DFT results

Formula; Space group; Theory; Result
GdNdO₂; #166; SevenNet-0 (machine-learned potential); unit cell volume (hexagonal axes, Z = 3) 188.0 Å³
ZnAl₂SnN₄; #121; DFT-HSE06; "unit cell volume (Z = 2) 189.1 Å³; volume per atom 11.82 Å³"